DFT results

[r2SCAN with HSE06 band edges] F1 S1 Tb1 (P4/nmm), substitutional zirconium impurity at the terbium site, under the most favorable growth conditions for the defect (remark: further charges may be stable): defect formation enthalpy with the Fermi energy at midgap = 0.00 eV
[r2SCAN with HSE06 band edges] Ga1 P1 S3 Se1 (P1), sulfur-site vacancy, 1a (0.36, 0.86, 0.26), allowed μ_i giving the lowest defect ΔH_f (remark: further charges may be stable): defect formation enthalpy with the Fermi energy at midgap = 1.34 eV
[r2SCAN+rVV10 with HSE06 band edges] Mg3 Se2 Te1 (Cc), magnesium self-interstitial, under the most favorable growth conditions for the defect (remark: further charges may be stable): defect formation enthalpy with the Fermi energy at midgap = 0.45 eV
[r2SCAN with HSE06 band edges] Ba1 Bi1 O6 Sb1 (P-31c), substitutional cobalt impurity at the bismuth site, μ_i fixed by the host's decomposition phases (remark: further charges may be stable): defect formation enthalpy with the Fermi energy at midgap = 1.41 eV
[r2SCAN with HSE06 band edges] Cd5 O1 S4 (I-4m2), sulfur self-interstitial, under the most favorable growth conditions for the defect: defect formation enthalpy with the Fermi energy at midgap = 1.56 eV
[r2SCAN with HSE06 band edges] ordered Mg0.5Zn0.5Se0.5S0.5 (P3m1), substitutional aluminum impurity at the zinc site, under the most favorable growth conditions for the defect: defect formation enthalpy with the Fermi energy at midgap = -0.65 eV
[r2SCAN with HSE06 band edges] Al5 C3 N1 (P63mc), substitutional oxygen impurity at the nitrogen site, under the most favorable growth conditions for the defect: defect formation enthalpy with the Fermi energy at midgap = 0.36 eV
[r2SCAN with HSE06 band edges] Cu2P7 (copper phosphide) (C2/m), substitutional arsenic impurity at the phosphorus site, Wyckoff 8j, (x, y, z) = (0.12, 0.34, 0.17), defect E_f minimized over growth conditions: defect formation enthalpy with the Fermi energy at midgap = -0.02 eV
[r2SCAN with HSE06 band edges] strontium nitrate (Sr(NO3)2) (Pa-3), substitutional chlorine impurity at the oxygen site, μ_i fixed by the host's decomposition phases: defect formation enthalpy with the Fermi energy at midgap = 3.35 eV
[r2SCAN with HSE06 band edges] bismuth(III) oxide (Bi2O3) (P-421c), substitutional lead impurity at the bismuth site, under the most favorable growth conditions for the defect: defect formation enthalpy with the Fermi energy at midgap = 0.80 eV
[r2SCAN with HSE06 band edges] palmierite (potassium lead sulfate), substitutional barium impurity at the potassium site, under the most favorable growth conditions for the defect (remark: further charges may be stable): defect formation enthalpy with the Fermi energy at midgap = 0.44 eV
[r2SCAN+rVV10 with HSE06 band edges] β-gallium selenide (P63/mmc), substitutional iodine impurity at the selenium site, under the most favorable growth conditions for the defect: defect formation enthalpy with the Fermi energy at midgap = 1.41 eV
[r2SCAN+rVV10 with HSE06 band edges] Ge3 Se1 Te2 (P-3m1), selenium-site vacancy, under the most favorable growth conditions for the defect (remark: further charges may be stable): defect formation enthalpy with the Fermi energy at midgap = 2.67 eV
[r2SCAN+rVV10 with HSE06 band edges] SI2O6 (C2/c), interstitial O, in equilibrium with the phases into which the crystal would decompose (remark: further charges may be stable): defect formation enthalpy with the Fermi energy at midgap = 0.34 eV
[r2SCAN+rVV10 with HSE06 band edges] BiScS3 (bismuth scandium sulfide) (P21/m), substitutional magnesium impurity at the scandium site, under the most favorable growth conditions for the defect: defect formation enthalpy with the Fermi energy at midgap = 0.19 eV
[r2SCAN with HSE06 band edges] zinc-blende silicon carbide, substitutional copper impurity at the silicon site, under the most favorable growth conditions for the defect: defect formation enthalpy with the Fermi energy at midgap = 4.64 eV
[r2SCAN+rVV10 with HSE06 band edges] CdS (P63mc), Cd vacancy, site 2b at 1/3 2/3 0.83, in the growth that favours it most (remark: further charges may be stable): defect formation enthalpy with the Fermi energy at midgap = 2.19 eV
[r2SCAN with HSE06 band edges] B1 S3 Tl3 (P21/m), boron-on-sulfur antisite defect, Wyckoff 4f, x = 0.25, y = 0.59, z = 0.18, most favourable chemical potentials for this defect: defect formation enthalpy with the Fermi energy at midgap = 3.72 eV
[r2SCAN with HSE06 band edges] Al1 Ba1 F1 O4 Sr2 (I4/mcm), substitutional sulfur impurity at the fluorine site, under the most favorable growth conditions for the defect: defect formation enthalpy with the Fermi energy at midgap = 1.78 eV
[r2SCAN with HSE06 band edges] ordered In0.5Al0.5N (I-42d), substitutional nickel impurity at the indium site, μ_i fixed by the host's decomposition phases: defect formation enthalpy with the Fermi energy at midgap = 2.75 eV
[r2SCAN+rVV10 with HSE06 band edges] ordered CdSe0.25S0.75 (R3m), substitutional nitrogen impurity at the selenium site, under the most favorable growth conditions for the defect (remark: further charges may be stable): defect formation enthalpy with the Fermi energy at midgap = 2.76 eV
[r2SCAN with HSE06 band edges] SrCa4P8 (C2/m), Ca vacancy, site 4g at 0 0.33 0, in the growth that favours it most: defect formation enthalpy with the Fermi energy at midgap = 2.16 eV
[r2SCAN with HSE06 band edges] cuprite copper(I) oxide, copper-site vacancy, under the most favorable growth conditions for the defect: defect formation enthalpy with the Fermi energy at midgap = 0.52 eV
[r2SCAN+rVV10 with HSE06 band edges] Ba3Al3As5 (R-3c), Mg on Al's site, site 18e at 0.27 0 0.25, in the growth that favours it most: defect formation enthalpy with the Fermi energy at midgap = -0.05 eV